First-principles data

Formula; Symmetry; Method; Polar optical phonon (POP) fraction of intrinsic hole scattering at 600 K [%]; AMSET peak σS² along the most favorable axis divided by σS² along the least favorable axis at equal p-type doping and 600 K; Maximum p-type power factor along the best axis at 600 K from AMSET [μW/(cm K²)]; AMSET electrical conductivity at 600 K for a hole concentration of 10¹⁹ cm⁻³ [S/cm]; AMSET carrier mobility at a p-type doping level of 10¹⁹ cm⁻³ and T = 600 K [cm² V⁻¹ s⁻¹]
In2Se3; Cc; AMSET without the carriers' screening of phonons (r²SCAN's bands fitted to HSE06's, with spin-orbit coupling); 90; 6.3; 6.9; 9; 6